Computed values

chalcopyrite ZnGeAs2 was studied in r²SCAN+D4, where its volume of the conventional unit cell (Z = 4) equals 356.3 Å³ and its volume per atom equals 22.27 Å³.